With DFT-r2SCAN, we obtain for hexagonal SnY4N3 in No. 194 an absorption of a small sphere in water (400 to 700 nm) of 26 μm²/μm³ and an absorption of a small sphere in water (700 to 1350 nm) of 9.4 μm²/μm³. With DFT-r2SCAN, we obtain for tetragonal SnGa4Ag3Ba2 in No. 115 a states at Fermi level with spin-orbit coupling of 0.47 per eV per atom. Calculations on rhombohedral ZnAmPO in No. 166 with DFT-r2SCAN yield a resistivity times mean free path along worst axis of 80.2 ×10⁻¹⁶ Ω m² and a spin polarisation of current of 100 %. With DFT-r2SCAN, we obtain for tetragonal Ru5Ti4Y in No. 123 an interband ε2 (3 eV) of 25 and an interband ε2 (5 eV) of 13. Calculations on a pair made of O-site N and O-site N in tetragonal ZrSiO4 in No. 141 with DFT-HSE06 yield a net spin moment (charge +1) of 1 μB, a net spin moment (charge 0) of 0 μB and a net spin moment (charge -2) of 0 μB. Calculations on tetragonal C5H5NO in No. 92 (pressure: 6 GPa) with r2SCAN+D3(BJ) yield a hole mass (harmonic mean over directions) of 2.263 m_e. Calculations on GeSi3C3Sn in P3m1 (-1% uniaxial strain along [0001]) with DFT-r2SCAN yield a density of states within about 0.4 eV of the Fermi level of 0.107 states/eV per atom, an energy relative to the unstrained cell of 1.447 meV/atom and a uniaxial stress, positive in tension of -3.467 GPa. Calculations on orthorhombic ordered Ta0.5Nb0.5Pd3 in No. 25 (SL with (m, n) = (1, 1)) with DFT (LDA) (remark: doubtful: it includes the strain energy of another functional's geometry) yield an energy of formation of -0.48 eV/atom. Calculations on cubic TiNi4GeO8 in No. 216 with r2SCAN+U yield an energy of formation of -1.85 eV/atom. With r2SCAN+rVV10, we obtain for triclinic C16H14F2O3S in No. 1 a mean Bader charge (C) of 0.16 e, a mean Bader charge (H) of 0.06 e, a mean Bader charge (O) of -1.18 e, a mean Bader charge (S) of 1.46 e and a mean Bader charge (F) of -0.69 e. Calculations on monoclinic Fe2OF2 in No. 15 with r2SCAN+U yield a mean Bader basin volume (Fe) of 10.1 Å³, a mean Bader basin volume (O) of 13.3 Å³ and a mean Bader basin volume (F) of 12.5 Å³. With r2SCAN+U, we obtain for Ag2CuNiF6 in P21/c a computed band gap of 2.04 eV. With DFT-r2SCAN, we obtain for cubic Rh4Sr3As4 in No. 217 a field gradient Vzz (Sr) of -14.2 ×10²¹ V/m², a field gradient's asymmetry (Sr) of 0.00, a quadrupole coupling size (Sr) of 105 MHz, a highest NQR line (Sr) of 17.5 MHz, a field gradient Vzz (Rh) of 1.23 ×10²¹ V/m² and a field gradient's asymmetry (Rh) of 0.00. Calculations on trigonal Se in No. 154 with r2SCAN+rVV10 yield an electron mass (in the ab plane) of 0.74 m_e and an electron mass (along c) of 0.28 m_e. Calculations on La4BiAs2 in Cmcm with r2SCAN+rVV10 yield a bulk modulus of 57 GPa. With DFT-r2SCAN, we obtain for LiRu2B2 in P4/mbm a states at the Fermi level per eV per atom of its element (Ru 4d) of 0.89 and a states at the Fermi level per eV per atom of its element (B 2p) of 0.068. With DFT-r2SCAN, we obtain for BaCr4S7 in P21/c a bulk over shear modulus of 1.76, a longitudinal sound speed of 5.19 km/s, a transverse sound speed of 2.95 km/s, a mean sound speed of 3.28 km/s, a Debye temperature of 365 K and a minimum lattice thermal conductivity of 0.86 W/(m K). With DFT-HSE06, we obtain for cubic MnTlCl3 a computed least direct gap of 5.12 eV and a computed band gap with spin-orbit coupling of 4.59 eV. Calculations on monoclinic UBeBaS4 in No. 11 with DFT-HSE06 yield a computed band gap of 1.94 eV. With r2SCAN+rVV10 with HSE06 band edges, we obtain for Ga-site Mg in orthorhombic Ga5As3Se3 in No. 25 (on the 2g position, fractional coordinates 0, 0.34, 0.01) (remark: further charges may be stable) a zero phonon line (electron capture at charge 0) of 0.93 eV, a relaxation energy (electron capture at charge 0) of 0.34 eV, a mean phonon energy (electron capture at charge 0) of 23 meV, a lower bound on the Huang Rhys factor (electron capture at charge 0) of 15.3, a classical barrier to nonradiative capture (electron capture at charge 0) of 0.25 eV and an emission peak if radiative (electron capture at charge 0) of 0.58 eV. Calculations on tetragonal Pd2YCa in No. 123 with DFT-r2SCAN yield a shear modulus of 30.8 GPa, a Young's modulus of 81.8 GPa, a Poisson ratio of 0.33, a density of 6.66 g/cm³, a hydrostatic bulk modulus of 78.6 GPa and a universal anisotropy index of 0.03. Calculations on Fr2CuCr4O14·2H2O in P-1 with r2SCAN+U shifted to the HSE06 gap yield a refractive index at 589 nm (at 34° from a) of 1.85, a refractive index at 589 nm (at 35° from b) of 1.92 and a refractive index at 589 nm (at 36° from c) of 1.95. With DFT-r2SCAN, we obtain for tetragonal IrRh4Y5 in No. 123 an interband ε2 (0.5 eV) of 88, an interband ε2 (0.75 eV) of 53, an interband ε2 (1 eV) of 34, an interband ε2 (1.25 eV) of 21, an interband ε2 (1.5 eV) of 15 and an interband ε2 (2 eV) of 8.6. Calculations on monoclinic CH3O3 in No. 14 with r2SCAN+rVV10 yield a mean electron mass of 4.60 m_e. With DFT-HSE06, we obtain for Al7As4Sb3 in R3 an energy of formation of -0.47 eV/atom. Calculations on monoclinic Mn2Zn3Si4O14 in No. 15 with r2SCAN+U yield an energy of formation of -2.45 eV/atom. With r2SCAN+U, we obtain for cubic Fe2Cd2O7 in No. 227 an effective density of valence states at 300 K of 7.1e+20 per cm³, a distance to the next valence band of its spin of 0.00 eV and a distance to the valence top of the other spin of 0.31 eV. Calculations on the (001) surface of Au5Zn2Ga2 in C2/m (10.5 Å film) with DFT-HSE06 yield a computed band gap of 0.00 eV. With DFT-r2SCAN, we obtain for tetragonal Zn5LaCa4 in No. 123 a resistivity times mean free path along worst axis of 17.9 ×10⁻¹⁶ Ω m² and a spin polarisation of current of -4 %. Calculations on RbNa2P in Pmmn with PET-OMAD-S (machine-learned potential) yield an energy of formation of -0.27 eV/atom. Calculations on tetragonal Au2La4N in No. 139 with DFT-r2SCAN yield a unscreened plasma energy of free electrons of 3.01 eV, a least unscreened plasma energy over polarisations of 1.43 eV, a lowest plasmon of 11.25 eV, a plasmonic quality −ε1/ε2 at 633 nm of 0.11, a sunlight absorbed by an opaque piece of 47 % and a daylight through a 10 nm film of 35 %. With DFT-r2SCAN, we obtain for tetragonal Al2TiGe in No. 139 a volume of 15.5 Å³/atom.